Simulation summary

According to r2SCAN, harmonic, hR24-tungsten triboride (WB3) has a phonon entropy at 298 K calculated with r2SCAN of 46.8 J/(mol K), a max. phonon frequency at q = 0 (r2SCAN, without NAC) of 976 cm-1, a r2SCAN most negative phonon frequency (0 if no imaginary modes) of 0 cm-1, a lowest Γ-point optical phonon frequency (r2SCAN, negative if imaginary) of 192 cm-1, a r2SCAN phonon frequency averaged over all modes of 555 cm-1 and a ZPVE (r²SCAN) of 103.2 meV per atom. At the r2SCAN, harmonic level, HfVSi (P4/nmm) shows a phonon entropy at 298 K calculated with r2SCAN of 76.2 J/(mol K), a max. phonon frequency at q = 0 (r2SCAN, without NAC) of 395 cm-1, a r2SCAN most negative phonon frequency (0 if no imaginary modes) of 0 cm-1, a lowest Γ-point optical phonon frequency (r2SCAN, negative if imaginary) of 116 cm-1, a r2SCAN phonon frequency averaged over all modes of 245 cm-1 and a ZPVE (r²SCAN) of 45.6 meV per atom. According to r2SCAN, harmonic, HfB2O5 (No. 14) has a phonon entropy at 298 K calculated with r2SCAN of 86.4 J/(mol K), a max. phonon frequency at q = 0 (r2SCAN, without NAC) of 1153 cm-1, a r2SCAN most negative phonon frequency (0 if no imaginary modes) of 0 cm-1, a lowest Γ-point optical phonon frequency (r2SCAN, negative if imaginary) of 114 cm-1, a r2SCAN phonon frequency averaged over all modes of 601 cm-1 and a ZPVE (r²SCAN) of 111.7 meV per atom. At the r2SCAN, harmonic level, Zr3Ni4Si4 (No. 71) shows a phonon entropy at 298 K calculated with r2SCAN of 272 J/(mol K), a max. phonon frequency at q = 0 (r2SCAN, without NAC) of 402 cm-1, a r2SCAN most negative phonon frequency (0 if no imaginary modes) of 0 cm-1, a lowest Γ-point optical phonon frequency (r2SCAN, negative if imaginary) of 118 cm-1, a r2SCAN phonon frequency averaged over all modes of 243 cm-1 and a ZPVE (r²SCAN) of 45.2 meV per atom. According to r2SCAN, harmonic, TiSn2O4 (No. 135) has a phonon entropy at 298 K calculated with r2SCAN of 167.3 J/(mol K), a max. phonon frequency at q = 0 (r2SCAN, without NAC) of 653 cm-1, a r2SCAN most negative phonon frequency (0 if no imaginary modes) of 0 cm-1, a lowest Γ-point optical phonon frequency (r2SCAN, negative if imaginary) of 40 cm-1, a r2SCAN phonon frequency averaged over all modes of 306 cm-1 and a ZPVE (r²SCAN) of 56.9 meV per atom. At the r2SCAN, harmonic level, MnFe2Co3 (No. 123) shows a phonon entropy at 298 K calculated with r2SCAN of 143.4 J/(mol K), a max. phonon frequency at q = 0 (r2SCAN, without NAC) of 325 cm-1, a r2SCAN most negative phonon frequency (0 if no imaginary modes) of 0 cm-1, a lowest Γ-point optical phonon frequency (r2SCAN, negative if imaginary) of 158 cm-1, a r2SCAN phonon frequency averaged over all modes of 236 cm-1 and a ZPVE (r²SCAN) of 43.9 meV per atom. According to r2SCAN, harmonic, CrMnB3 (No. 63) has a phonon entropy at 298 K calculated with r2SCAN of 62.0 J/(mol K), a max. phonon frequency at q = 0 (r2SCAN, without NAC) of 952 cm-1, a r2SCAN most negative phonon frequency (0 if no imaginary modes) of 0 cm-1, a lowest Γ-point optical phonon frequency (r2SCAN, negative if imaginary) of 179 cm-1, a r2SCAN phonon frequency averaged over all modes of 486 cm-1 and a ZPVE (r²SCAN) of 90.4 meV per atom. At the harmonic phonons (r2SCAN, with PBEsol+U's Born charges) level, CaNi2O4 (No. 11) shows a phonon entropy at 298 K calculated with r2SCAN of 116.2 J/(mol K), a molar heat capacity at constant volume at 298 K (harmonic, r²SCAN) of 131.6 J/(mol K), a max. phonon frequency at q = 0 (r2SCAN, without NAC) of 638 cm-1, a r2SCAN most negative phonon frequency (0 if no imaginary modes) of 0 cm-1, a lowest Γ-point optical phonon frequency (r2SCAN, negative if imaginary) of 142 cm-1 and a r2SCAN phonon frequency averaged over all modes of 374 cm-1. According to harmonic phonons (r2SCAN, with PBEsol+U's Born charges), Li2VHO2 (No. 164) has a phonon entropy at 298 K calculated with r2SCAN of 82.2 J/(mol K), a molar heat capacity at constant volume at 298 K (harmonic, r²SCAN) of 102.6 J/(mol K), a max. phonon frequency at q = 0 (r2SCAN, without NAC) of 1008 cm-1, a r2SCAN most negative phonon frequency (0 if no imaginary modes) of 0 cm-1, a lowest Γ-point optical phonon frequency (r2SCAN, negative if imaginary) of 198 cm-1 and a r2SCAN phonon frequency averaged over all modes of 451 cm-1. At the r2SCAN, harmonic level, MnFe2B4 (No. 71) shows a phonon entropy at 298 K calculated with r2SCAN of 98.7 J/(mol K), a max. phonon frequency at q = 0 (r2SCAN, without NAC) of 884 cm-1, a r2SCAN most negative phonon frequency (0 if no imaginary modes) of 0 cm-1, a lowest Γ-point optical phonon frequency (r2SCAN, negative if imaginary) of 189 cm-1, a r2SCAN phonon frequency averaged over all modes of 447 cm-1 and a ZPVE (r²SCAN) of 83.2 meV per atom. At the r2SCAN, harmonic level, CaAg2O4 (I41/a) shows a phonon entropy at 298 K calculated with r2SCAN of 143.5 J/(mol K), a max. phonon frequency at q = 0 (r2SCAN, without NAC) of 609 cm-1, a r2SCAN most negative phonon frequency (0 if no imaginary modes) of 0 cm-1, a lowest Γ-point optical phonon frequency (r2SCAN, negative if imaginary) of 131 cm-1, a r2SCAN phonon frequency averaged over all modes of 332 cm-1 and a ZPVE (r²SCAN) of 61.7 meV per atom. According to r2SCAN, harmonic, antiperovskite Ca3GeN has a phonon entropy at 298 K calculated with r2SCAN of 157.0 J/(mol K), a max. phonon frequency at q = 0 (r2SCAN, without NAC) of 351 cm-1, a r2SCAN most negative phonon frequency (0 if no imaginary modes) of 0 cm-1, a lowest Γ-point optical phonon frequency (r2SCAN, negative if imaginary) of 118 cm-1, a r2SCAN phonon frequency averaged over all modes of 198 cm-1 and a ZPVE (r²SCAN) of 36.7 meV per atom. At the r2SCAN, harmonic level, Hf2ZrGe2 (No. 127) shows a phonon entropy at 298 K calculated with r2SCAN of 170.5 J/(mol K), a max. phonon frequency at q = 0 (r2SCAN, without NAC) of 239 cm-1, a r2SCAN most negative phonon frequency (0 if no imaginary modes) of 0 cm-1, a lowest Γ-point optical phonon frequency (r2SCAN, negative if imaginary) of 97 cm-1, a r2SCAN phonon frequency averaged over all modes of 158 cm-1 and a ZPVE (r²SCAN) of 29.3 meV per atom. At the r2SCAN, harmonic level, HfMoN (No. 129) shows a phonon entropy at 298 K calculated with r2SCAN of 70.2 J/(mol K), a max. phonon frequency at q = 0 (r2SCAN, without NAC) of 580 cm-1, a r2SCAN most negative phonon frequency (0 if no imaginary modes) of 0 cm-1, a lowest Γ-point optical phonon frequency (r2SCAN, negative if imaginary) of 121 cm-1, a r2SCAN phonon frequency averaged over all modes of 290 cm-1 and a ZPVE (r²SCAN) of 53.9 meV per atom. At the harmonic phonons (r2SCAN, with PBEsol's Born charges) level, GdZn3N3 (No. 194) shows a phonon entropy at 298 K calculated with r2SCAN of 170.8 J/(mol K), a molar heat capacity at constant volume at 298 K (harmonic, r²SCAN) of 144.9 J/(mol K), a max. phonon frequency at q = 0 (r2SCAN, without NAC) of 635 cm-1, a r2SCAN most negative phonon frequency (0 if no imaginary modes) of 0 cm-1, a lowest Γ-point optical phonon frequency (r2SCAN, negative if imaginary) of 48 cm-1 and a r2SCAN phonon frequency averaged over all modes of 287 cm-1. At the r2SCAN, harmonic level, strontium orthoborate (Sr3(BO3)2) (No. 167) shows a phonon entropy at 298 K calculated with r2SCAN of 222 J/(mol K), a max. phonon frequency at q = 0 (r2SCAN, without NAC) of 1238 cm-1, a r2SCAN most negative phonon frequency (0 if no imaginary modes) of 0 cm-1, a lowest Γ-point optical phonon frequency (r2SCAN, negative if imaginary) of 48 cm-1, a r2SCAN phonon frequency averaged over all modes of 447 cm-1 and a ZPVE (r²SCAN) of 83.2 meV per atom. According to r2SCAN, harmonic, Ti6In2O (No. 12) has a phonon entropy at 298 K calculated with r2SCAN of 249.3 J/(mol K), a max. phonon frequency at q = 0 (r2SCAN, without NAC) of 477 cm-1, a r2SCAN most negative phonon frequency (0 if no imaginary modes) of 0 cm-1, a lowest Γ-point optical phonon frequency (r2SCAN, negative if imaginary) of 98 cm-1, a r2SCAN phonon frequency averaged over all modes of 217 cm-1 and a ZPVE (r²SCAN) of 40.4 meV per atom. At the r2SCAN, harmonic level, UNi4P2 (No. 136) shows a phonon entropy at 298 K calculated with r2SCAN of 205.1 J/(mol K), a max. phonon frequency at q = 0 (r2SCAN, without NAC) of 354 cm-1, a r2SCAN most negative phonon frequency (0 if no imaginary modes) of 0 cm-1, a lowest Γ-point optical phonon frequency (r2SCAN, negative if imaginary) of 89 cm-1, a r2SCAN phonon frequency averaged over all modes of 203 cm-1 and a ZPVE (r²SCAN) of 37.7 meV per atom. At the r2SCAN, harmonic level, ThCu2As2 (No. 62) shows a phonon entropy at 298 K calculated with r2SCAN of 186.5 J/(mol K), a max. phonon frequency at q = 0 (r2SCAN, without NAC) of 243 cm-1, a r2SCAN most negative phonon frequency (0 if no imaginary modes) of 0 cm-1, a lowest Γ-point optical phonon frequency (r2SCAN, negative if imaginary) of 30 cm-1, a r2SCAN phonon frequency averaged over all modes of 144 cm-1 and a ZPVE (r²SCAN) of 26.8 meV per atom. At the r2SCAN, harmonic level, Hf2SnC MAX phase (P63/mmc) shows a phonon entropy at 298 K calculated with r2SCAN of 120.0 J/(mol K), a max. phonon frequency at q = 0 (r2SCAN, without NAC) of 583 cm-1, a r2SCAN most negative phonon frequency (0 if no imaginary modes) of 0 cm-1, a lowest Γ-point optical phonon frequency (r2SCAN, negative if imaginary) of 53 cm-1, a r2SCAN phonon frequency averaged over all modes of 241 cm-1 and a ZPVE (r²SCAN) of 44.8 meV per atom. At the r2SCAN, harmonic level, MnCo3Ge2 (No. 164) shows a phonon entropy at 298 K calculated with r2SCAN of 170.4 J/(mol K), a max. phonon frequency at q = 0 (r2SCAN, without NAC) of 284 cm-1, a r2SCAN most negative phonon frequency (0 if no imaginary modes) of 0 cm-1, a lowest Γ-point optical phonon frequency (r2SCAN, negative if imaginary) of 88 cm-1, a r2SCAN phonon frequency averaged over all modes of 199 cm-1 and a ZPVE (r²SCAN) of 37.0 meV per atom. According to r2SCAN, harmonic, BaS8 (No. 13) has a phonon entropy at 298 K calculated with r2SCAN of 309.6 J/(mol K), a max. phonon frequency at q = 0 (r2SCAN, without NAC) of 470 cm-1, a r2SCAN most negative phonon frequency (0 if no imaginary modes) of 0 cm-1, a lowest Γ-point optical phonon frequency (r2SCAN, negative if imaginary) of 33 cm-1, a r2SCAN phonon frequency averaged over all modes of 209 cm-1 and a ZPVE (r²SCAN) of 38.8 meV per atom. At the r2SCAN, harmonic level, alpha-BaZn2As2 (No. 62) shows a phonon entropy at 298 K calculated with r2SCAN of 195.5 J/(mol K), a max. phonon frequency at q = 0 (r2SCAN, without NAC) of 225 cm-1, a r2SCAN most negative phonon frequency (0 if no imaginary modes) of 0 cm-1, a lowest Γ-point optical phonon frequency (r2SCAN, negative if imaginary) of 50 cm-1, a r2SCAN phonon frequency averaged over all modes of 132 cm-1 and a ZPVE (r²SCAN) of 24.5 meV per atom. According to r2SCAN, harmonic, LaIrGe (No. 109) has a phonon entropy at 298 K calculated with r2SCAN of 126.9 J/(mol K), a max. phonon frequency at q = 0 (r2SCAN, without NAC) of 245 cm-1, a r2SCAN most negative phonon frequency (0 if no imaginary modes) of 0 cm-1, a lowest Γ-point optical phonon frequency (r2SCAN, negative if imaginary) of 32 cm-1, a r2SCAN phonon frequency averaged over all modes of 121 cm-1 and a ZPVE (r²SCAN) of 22.6 meV per atom.